Computed values

Crystal & Symmetry & Functional & Remark & Curie–Weiss θ [K] \\
\hline
monoclinic GdPSeS₃ & P2₁/m & r2SCAN+rVV10 & Some of its fitted couplings may be false, so none of these values can be relied on & -1.3 \\
orthorhombic Sr₄NiTaO₈ & Cmmm & r2SCAN+U & - & 22 \\
monoclinic TlMnInBr₄ & P2₁/m & r2SCAN+U+rVV10 & - & -6.3 \\
rhombohedral Cs₃Hg₂MnCl₉ & R3̄m & r2SCAN+U+rVV10 & - & -2.6 \\